In3SnO6 (R-3) / r2SCAN+rVV10 / cell volume V (hexagonal axes, 120 atoms) 1644 Å³
PdNiSi2 (Pmm2) / vdW-DF2 / cell volume V 58.01 Å³ / number of formula units Z 1
ordered Ga0.5Al0.5P (P3m1) / PBEsol / cell volume V (4 atoms) 81.18 Å³ / volume per atom 20.30 Å³
Cs1 I6 La1 Rb2 (R3) / PBEsol / cell volume V (hexagonal axes, 30 atoms) 1622 Å³
Mo2 Nb1 W1 (Fm-3m) / PBE / cell volume V 262.4 Å³ / number of atoms in the cell 16
O6 Sn5 (P2/c) / r2SCAN+rVV10 / cell volume V (Z = 2) 362.3 Å³
A15 Mo3Re / RPBE / cell volume V (8 atoms) 127.9 Å³
Ru2 W1 Zn1 (Fm-3m) / LAK / cell volume V 231.8 Å³ / number of atoms in the cell 16
Ca1 F4 Sn1 (P4/mmm) / HSE06 / cell volume V (Z = 1) 90.78 Å³
Se3 Ta2 Te1 (P3m1) / PBE+D3(BJ) / cell volume V 263.9 Å³ / number of formula units Z 2
KNaNb2O6 (R3) / r2SCAN / cell volume V (hexagonal axes, 30 atoms) 380.8 Å³
Ga1 Ir7 (Fm-3m) / PBEsol / cell volume V 448.9 Å³ / number of atoms in the cell 32
Cu2 Ga1 Ni3 (P-3m1) / PBEsol / cell volume V (Z = 1) 66.53 Å³
Au2 Mg1 Sc2 (P4/mbm) / r2SCAN / cell volume V 203.7 Å³ / number of atoms in the cell 10
SnGe (F-43m) / optB88-vdW / cell volume V 244.2 Å³ / number of formula units Z 4
Ag1 Ir1 S2 (R3m) / PBEsol / cell volume V (hexagonal axes) 204.2 Å³ / number of atoms in the cell 12
Al2 As6 B1 Ga3 (P3m1) / HSE06 / cell volume V 256.7 Å³ / number of formula units Z 1 / volume per atom 21.40 Å³
Lu1 Mg3 N3 O3 Y2 (C2/m) / r2SCAN+D3(BJ) / cell volume V (24 atoms) 294.7 Å³ / volume per atom 12.28 Å³
PbZn3S4 (R3m) / PBEsol / cell volume V (hexagonal axes, 24 atoms) 530.9 Å³
SiGe (P3m1) / PBEsol / cell volume V 127.7 Å³ / number of formula units Z 3 / volume per atom 21.28 Å³
Ag2 O2 Pd1 (Immm) / r2SCAN+rVV10 / cell volume V 133.5 Å³ / number of atoms in the cell 10
As1 In1 K1 (C2/m) / PBEsol / cell volume V 366.1 Å³ / number of atoms in the cell 12
As2 O6 Pd1 Sr1 (R3m) / PBEsol / cell volume V (hexagonal axes) 494.0 Å³ / number of atoms in the cell 30 / volume per atom 16.47 Å³
defect chalcopyrite mercury gallium selenide (I-4) / r2SCAN+rVV10 / cell volume V (Z = 2) 357.1 Å³ / volume per atom 25.51 Å³